At the r2SCAN level, a TaS<sub>2</sub>/6H-SiC(0001) Schottky junction shows an interface energy E<sub>int</sub> of 1.47 J m⁻².